cubic CuRh₂Ta (Fm-3m) by DFT (r2SCAN) (remark: metallic, and in good metals electrons carry most of the heat) -> ratio of bulk modulus to shear modulus 3.94, longitudinal elastic wave velocity (vl) 5.01 km s⁻¹, transverse elastic wave velocity vt 2.18 km s⁻¹, average acoustic velocity 2.46 km s⁻¹, Debye temperature 303 K, glass limit of κ_lat 0.89 W/(m·K)
tetragonal HfNb₂Pd₅Pt₄ (I4/mmm) by DFT (r2SCAN) -> Nb–Pt nearest-neighbor distance 2.76 Å, closest Pd–Pd contact distance 2.78 Å, Hf–Pd nearest-neighbor distance 2.79 Å
Cu2HgSnSe2Te2 (C2), S substituting for Se, 1 in 8 by DFT (r2SCAN) -> a 13.28 Å, unit-cell parameter b 6.045 Å, lattice parameter c 6.036 Å, average distance from the dopant site to its 4 nearest neighbors 2.429 Å, relative variation of the volume per atom -0.886 %
monoclinic AgCr₂S₄ (P2/m) by DFT (r2SCAN) -> Cr–S nearest-neighbor distance 2.38 Å, Ag–S nearest-neighbor distance 2.57 Å
rhombohedral Fe₃MnZr₂ (R-3m) by r²SCAN + spin-orbit coupling -> magnetocrystalline anisotropy K 0.48 MJ/m³, magneto-crystalline anisotropy energy E_MCA 0.068 meV per magnetic atom, magnetic anisotropy field HK 1.3 T, magnetic hardness parameter 0.85, theoretical maximum energy product 165 kJ/m³, spin-only saturation magnetization μ₀M_s 0.91 T
orthorhombic La₂MgO₄ (Cmce), (010) facet, O-terminated, with La beneath, from the bulk band edges by DFT (r2SCAN) -> E_vac − E_VBM 4.51 eV
Zr3NbAl2 (P-3m1) by DFT (r2SCAN) -> stiffness matrix element C11 208 GPa, stiffness matrix element C12 96.9 GPa, stiffness matrix element C13 56.9 GPa, stiffness matrix element C33 225 GPa, stiffness matrix element C44 57.1 GPa, stiffness matrix element C14 7.3 GPa
PbSi2Ge2 (Cm) by DFT (LDA) -> N(E) within ~0.2 eV of EF 0.083 states/eV per atom
rhombohedral Au₃Cs₂Zn₃ (R-3m), spin-orbit: if heavy by Ziman's formula (on r²SCAN's electron-phonon coupling, with PBEsol's spin-orbit correction) -> d ln ρe-ph/dT at T = 300 K (r2SCAN, SOC-corrected where applicable) 0.340 % per K
wurtzite InSb, (11-20) facet, InSb-terminated, with InSb beneath, from the bulk band edges by hybrid DFT (HSE06) -> surface electron affinity (EA) 4.33 eV [lab value: InSb (cubic, F-43m): surface electron affinity = 4.59 eV]
rhombohedral Hg₂S₃Se₂Zn₃ (R3m) by Stillinger-Weber (force field) -> bulk modulus K 73 GPa
monoclinic Ni₇Ta₂ (C2/m) by DFT (r2SCAN) -> reflectance (λ = 450 nm) 60 %, reflectance (λ = 550 nm) 57 %, reflectance (λ = 633 nm) 62 %, reflectance (λ = 650 nm) 63 %
triclinic O₆SbSrV (P-1), P-1 configuration, 67% heteroatomic pairs by DFT-PBEsol -> conduction-band effective mass 2.79 m0
orthorhombic Ge₂P₃PbW₆ (Cmm2) by DFT-PBEsol -> N(E) within ~0.4 eV of EF 0.443 states/eV per atom, Voigt–Reuss–Hill shear modulus 125.7 GPa, Young's modulus (Voigt–Reuss–Hill average) 304.2 GPa, highest zone-center phonon frequency of the computed cell 399.3 1/cm, mixing energy relative to W₂GeP and W₂PbP in the P4mm structure 79.13 meV/atom, isotropic Poisson ratio (VRH) 0.210
tetragonal BaO₆SrTi₂ (P4mm), (100) facet by DFT (r2SCAN) -> surface energy per unit area 1.18 J/m^2
monoclinic BGa₇N₈ (Cm), nitrogen on the boron site by hybrid DFT (HSE06) -> ZPL position for hole capture by a center of charge -1 2.07 eV, relaxation energy for hole capture in charge state -1 1.13 eV, mean phonon energy ħω for hole capture at q = -1 67 meV, classical barrier height Eb for nonradiative h⁺ capture at q = -1 0.20 eV, photoluminescence peak energy for radiative recombination of a valence-band hole with the defect in charge state -1 0.95 eV, free-to-bound emission linewidth at 300 K (hole capture in charge state -1) 0.70 eV
trigonal LaO₆SbTi (P312), (2-1-12) facet, O-terminated, with 2 O beneath, from the bulk band edges by hybrid DFT (HSE06) -> E_vac − E_VBM 8.36 eV
rhombohedral GaRh₂Sc₄ (R-3m), (0001) facet, slab thickness = 21.8 Å by DFT-PBEsol -> N(E) within ~0.2 eV of EF 0.623 states/eV per atom
tetragonal BaCa₄Zn (P4/mmm) by DFT (r2SCAN) -> mean atomic volume 39.5 Å³ per atom
monoclinic AlCl₆Y (C2) by PET-OMat-S+D3(BJ) (machine-learned potential) (remark: without LO-TO splitting) -> ω_max(Γ) 361 1/cm
cubic Cl₆Rb₂Si (Fm-3m) by r²SCAN+rVV10 -> formation energy relative to the convex hull 0.0 meV/atom, E_coh 3.45 eV atom⁻¹, crystal density 2.97 g/cm3
tetragonal Al₃Ga₄Sr₂Zn (P-4m2) by DFT (r2SCAN) -> average volume of strontium atoms by Bader partitioning 19.2 Å^3, average volume of zinc atoms by Bader partitioning 19.0 Å^3, average volume of gallium atoms by Bader partitioning 27.4 Å^3, average volume of aluminum atoms by Bader partitioning 14.1 Å^3
Cu (110) on a Lu₂WO₆ (100) substrate, fit 3 by r²SCAN+rVV10 -> shortest nearest-neighbor distance across the interface 1.91 Å, interfacial dipole 0.535 eV
monoclinic CHo₂N₆Si₄ (P2₁/c), vanadium dopant on a holmium site, 4e site (0.16, 0.09, 0.42) by hybrid DFT (HSE06) (remark: 4f levels left out) -> transition level ε(2+/+) measured from the VBM 0.10 eV, transition level ε(2+/+) measured down from the CBM 4.32 eV, transition level ε(+/0) measured from the VBM 0.79 eV, transition level ε(+/0) measured down from the CBM 3.64 eV, transition level ε(0/−) measured from the VBM 2.19 eV, transition level ε(0/−) measured down from the CBM 2.24 eV
MgRuIr2 (P4/mmm) by DFT (r2SCAN) -> stiffness matrix element C11 498 GPa, stiffness matrix element C12 60.2 GPa, stiffness matrix element C13 153 GPa, stiffness matrix element C33 312 GPa, stiffness matrix element C44 130 GPa, stiffness matrix element C66 129 GPa
rhombohedral CdO₄Sc₂ (R3m) by DFT (r2SCAN) -> mean atomic volume 13.4 Å³ per atom
trigonal CaMg₂Sn₂Sr (P-3m1) by DFT (r2SCAN) -> stiffness matrix element C11 95.3 GPa, stiffness matrix element C12 25.3 GPa, stiffness matrix element C13 19.7 GPa, stiffness matrix element C33 46.6 GPa, stiffness matrix element C44 31.0 GPa, stiffness matrix element C14 4.3 GPa
Mn2Co2NiPtGa2 (P-4m2) by DFT (r2SCAN) -> heat of formation -0.44 eV atom⁻¹
MgAl2Te2S2 (C2) by hybrid DFT (HSE06) -> calculated bandgap energy 2.54 eV
orthorhombic ZnGeN2 (Pna21), Li on Zn's site by r²SCAN with HSE06 band edges (remark: further charges may be stable) -> number of unpaired electrons (q = 0) 1, number of unpaired electrons (q = -1) 0.00
In₂O₃-SiO₂ glass (molar ratio 69.5:30.5) by r²SCAN+rVV10 (remark: a learned potential made the glass; this method failed its lab check; its conductivities tend to be low) -> κAF(300 K) 0.674 W/(m·K), thermal diffusivity D at T = 300 K 0.284 mm²/s
triclinic CrCu₂O₂₄P₆Ti₃ (P1) by r²SCAN+U -> heat of formation -2.53 eV atom⁻¹